First-principles data

crystal	space group	method	remark	result
Li3In2	#166	GGA-PBE	-	conventional cell volume (hexagonal axes) 290.7 Å³; number of atoms in the cell 15
Cu3PAs	#25	GGA-PBEsol	-	volume of the unit cell (5 atoms) 79.42 Å³; volume per atom 15.88 Å³
NiIn2	I4/mcm	vdW-DF3-opt1	-	unit cell volume 219.0 Å³; number of formula units Z 4
CaIr2GaSi	#129	PET-MAD-S 1.6 (machine-learned potential)	-	volume of the unit cell (Z = 2) 172.7 Å³
HfPt2Si2	#139	r²SCAN	-	unit cell volume (10 atoms) 159.0 Å³
Zn4Cd2SnO8	I4/mmm	HSE	-	unit cell volume 359.2 Å³; number of atoms in the cell 30
CaMg2P2O8	#147	r2SCAN+rVV10	-	unit-cell volume 172.5 Å³; number of atoms in the cell 13; volume per atom 13.27 Å³
BaLiSi	P63/mmc	HSE	-	volume of the conventional unit cell 174.7 Å³; number of atoms in the cell 6; volume per atom 29.11 Å³
CrB-type YGe	Cmcm	optB88-vdW	-	volume of the conventional unit cell 183.4 Å³; number of atoms in the cell 8
BiSc2AlTe5	#156	r2SCAN+rVV10	-	conventional cell volume (27 atoms) 850.0 Å³
Sc3Ti5N8	R-3m	r²SCAN	-	conventional cell volume (hexagonal axes, Z = 3) 483.8 Å³
Co2Al3	P-3m1	GGA-PBEsol	-	unit-cell volume 66.55 Å³; number of atoms in the cell 5
Ti4RuAlC2	#187	PET-OMat-S (machine-learned potential)	-	volume of the conventional unit cell 106.9 Å³; number of formula units Z 1
BaPbTi2O6	Pmm2	SevenNet-l3i5 (machine-learned potential)	doubtful: it relaxed to a cell whose proportions differ from the given one's by over 8%	volume of the conventional unit cell (Z = 1) 141.7 Å³
Cr5Ag7O12	#5	PBE+U	-	volume of the conventional unit cell 577.4 Å³; number of atoms in the cell 48
AlP	#187	GGA-PBE	-	unit-cell volume 33.81 Å³; number of formula units Z 1
LiZnN	P42/mmc	PET-OMat-S (machine-learned potential)	-	volume of the unit cell 60.85 Å³; number of formula units Z 2
ScSiS3	#148	r²SCAN	-	cell volume (hexagonal axes, Z = 6) 664.8 Å³
BaCd2AsP	#156	r2SCAN+rVV10	-	unit cell volume (Z = 1) 131.4 Å³; volume per atom 26.28 Å³
Zn2CrAl3O8	#166	rigid-ion Morse (force field)	-	unit cell volume (hexagonal axes) 403.3 Å³; number of formula units Z 3; volume per atom 9.602 Å³
InHfZr4N4	#8	r²SCAN	-	volume of the unit cell (20 atoms) 293.0 Å³; volume per atom 14.65 Å³
K3SbSe4	#36	GGA-PBE	-	conventional cell volume 1095 Å³; number of formula units Z 4
NaB3O5	#14	GGA-PBEsol	-	cell volume V 1214 Å³; number of atoms in the cell 108
KBiSTe	#11	GGA-PBEsol	-	unit cell volume (Z = 2) 247.7 Å³